r²SCAN predicts that Ca2InO6Rh (space group No. 14) has a unit cell volume (20 atoms) of 242.8 Å³.
PBE gives RbKLa2Se4 (space group C2/m) a unit cell volume of 541.2 Å³ and a number of formula units Z of 2.
r²SCAN predicts that B2NScZr (space group No. 160) has a unit cell volume (hexagonal axes) of 161.7 Å³ and a number of atoms in the cell of 15.
optB88-vdW predicts that GeSi (space group No. 156) has a unit cell volume of 133.0 Å³ and a number of formula units Z of 3.
r2SCAN+U predicts that CoFe3Sc2O9 (space group Cm) has a unit cell volume of 330.0 Å³ and a number of formula units Z of 2.
RPBE gives Ti (space group Fm-3m) a unit cell volume of 71.32 Å³ and a number of atoms in the cell of 4.
r2SCAN+SOC predicts that PtCu (space group I41/amd) has a unit cell volume of 108.6 Å³ and a number of formula units Z of 4.
r²SCAN gives Al4Pt2Ti (space group No. 166) a unit cell volume (hexagonal axes, 21 atoms) of 331.2 Å³.
HSE12 gives Ag2Pd3Zn (space group No. 123) (remark: doubtful: it relaxed to a cell whose proportions differ from the given one's by over 8%) a unit cell volume of 93.45 Å³ and a number of atoms in the cell of 6.
r²SCAN gives Na2BaAl4Si4O16 (space group Iba2) a unit cell volume of 1429 Å³ and a number of formula units Z of 4.
PET-OMAD-S (machine-learned potential) gives AuPt3Zn2 (space group No. 123) a unit cell volume (6 atoms) of 87.56 Å³.
r²SCAN predicts that AgBaGeRh (space group No. 129) has a unit cell volume of 198.6 Å³ and a number of atoms in the cell of 8.
r²SCAN gives Ta2TcMn (space group Fm-3m) a unit cell volume (Z = 4) of 241.4 Å³ and a volume per atom of 15.09 Å³.
MS1 predicts that CaMg5Sb4 (space group No. 164) has a unit cell volume (10 atoms) of 276.2 Å³ and a volume per atom of 27.62 Å³.
r²SCAN predicts that SrCaIr2In8 (space group Pmm2) has a unit cell volume of 285.1 Å³ and a number of formula units Z of 1.
PBEsol predicts that BiIn2O5 (space group No. 15) has a unit cell volume (32 atoms) of 453.2 Å³ and a volume per atom of 14.16 Å³.